Simulation summary

Task: estimate the r2SCAN+rVV10 result for I-42d ZnSnP2(110) on P-4m2 AlGaAs2(112) [zincblende (110)], fit 3.
Answer: reversible work per unit area to separate the interface into two free surfaces 1.88 J/m2, shortest cross-interface distance d_min 2.35 Å and interface dipole energy 0.06 eV

Task: estimate the BEEF-vdW result for cubic Laves phase Co2Sc.
Answer: site-resolved spin magnetic moment of Sc 0.32 μB and site-resolved spin magnetic moment of Co 1.28 μB

Q: What does DD-PBE0 give for MgCdZn5O7 (R3m)?
A: The calculated minimum direct band gap is 1.870 eV.

Task: estimate the r2SCAN meta-GGA result for Al2CaAs2 (R-3m).
Answer: rms vibrational amplitude of calcium in the c direction at 298 K 0.104 Å, root mean square atomic displacement (Ca, ⊥ c, 298 K) 0.094 Å, rms vibrational amplitude of aluminum in the c direction at 298 K 0.088 Å, root mean square atomic displacement (Al, ⊥ c, 298 K) 0.094 Å, rms vibrational amplitude of arsenic in the c direction at 298 K 0.094 Å and root mean square atomic displacement (As, ⊥ c, 298 K) 0.080 Å

Q: What does r2SCAN meta-GGA give for Zn2Sr5Ba4 (P2/m)?
A: The barium 5p occupation number per atom is 6.0, the mean energy of the filled barium 5p states measured from the Fermi level is -14.38 eV, the zinc 3d occupation number per atom is 10 and the mean energy of the filled zinc 3d states measured from the Fermi level is -7.29 eV.

Q: What does r2SCAN meta-GGA give for AlScY (Cmcm)?
A: The V_zz at the Y nucleus is 2.03 ×10²¹ V/m², the EFG asymmetry parameter η at the Y site is 0.61, the V_zz at the Sc nucleus is 2.03 ×10²¹ V/m², the EFG asymmetry parameter η at the Sc site is 0.73, the absolute value of the nuclear quadrupole coupling constant of scandium is 10.8 MHz and the highest pure quadrupole resonance frequency of scandium is 2.18 MHz.

Task: estimate the r2SCAN and r2SCAN+rVV10 result for BN (P-6m2).
Answer: max. polar LO freq. 1622 cm-1
Experimentally, BN (cubic, zinc blende, F-43m) has a zone-centre LO phonon of 1305 cm⁻¹ (298 K, Raman scattering).

Task: estimate the r2SCAN meta-GGA result for alpha-HfSb2.
Answer: plasma energy ħω_p 1.59 eV, Fermi velocity v_F (rms) 3.86 ×10⁵ m/s, bulk resistivity × electron mean free path 83.3 ×10⁻¹⁶ Ω m², smallest intraband plasma frequency 1.20 eV, largest principal plasma frequency 1.89 eV and resistivity scaling figure of merit ρλ for the best axis 62.9 ×10⁻¹⁶ Ω m²

Q: What does MS1 give for Al2GeSe (I-42d) (-2.4% (001) biaxial strain)?
A: The conduction-band effective mass is 0.34 mₑ.

Q: What does r2SCAN+rVV10 give for GaPtBa2 (R3m)?
A: The interband contribution to ε_2 at 3 eV is 3.6 and the interband contribution to ε_2 at 5 eV is 3.9.

Task: estimate the v2-sregTM result for IrNi5 (P-62m) (at 8 GPa).
Answer: total magnetic moment per atom 0.68 μB/atom

Q: What does DFT-LDA give for Bi2RuKO6 (R3) (-2.4% (0001) biaxial strain)?
A: The total magnetic moment per atom is 0.05 μB/atom.

Q: What does HSE06 hybrid DFT give for In2AlP2As (Cm)?
A: The density ρ is 4.437 g cm⁻³, the mean nearest-neighbour distance is 2.448 Å, the a-axis length is 13.63 Å, the unit-cell edge length b is 4.103 Å, the unit-cell parameter c is 5.817 Å and the conventional-cell β is 115.1 °.

Task: estimate the r2SCAN meta-GGA result for CoB (Cmcm) (+1.12% shear deformation between [010] and [100]).
Answer: calculated E_gap 0.00 eV
In the lab, unstrained CoB (Pnma) shows a band gap of 0 eV (a metal, no gap).

Q: What does r2SCANh give for SrGa2As2O (R3m)?
A: The electronic part of the relative permittivity (ε_el) is 7.74, the lowest Γ-point optical vibrational wavenumber is 44 cm-1 and the maximum phonon frequency ω_max at Γ (with NAC) is 671 cm-1.

Task: estimate the HSE06 hybrid DFT result for TaAlPbSrO6 (F-43m).
Answer: density ρ 8.342 g cm⁻³, mean nearest-neighbour distance 2.097 Å, a-axis length 7.812 Å, avg. distance from Sr to its 12 NNs 2.762 Å and avg. distance from Pb to its 12 NNs 2.762 Å